First-principles data

Compound & Symmetry & Method & Result \\
\hline
CaPd2GaSi & P4/nmm & r2SCAN & free-carrier plasma energy without interband screening 5.59 eV; minimum principal-axis bare plasma energy ħω_p,min 4.99 eV; energy of the lowest plasmon mode 14.21 eV; −ε′/ε″ (633 nm) 1.4; opaque-surface solar absorptance α$_{sol}$ 26 %; visible light transmittance of a 10 nm film 42 % \\
tetragonal Zr$_{2}$Fe & - & r2SCAN & maximum ρλ over the transport axes 13.1 ×10⁻¹⁶ Ω m²; spin polarization of the current -4 % \\
MgVB$_{4}$ & Immm & r2SCAN & cell volume per atom 8.6 Å^3/atom \\
Ba$_{2}$TaO$_{3}$N & Cmcm & r2SCAN + SOC & r2SCAN band gap with spin-orbit coupling 1.37 eV \\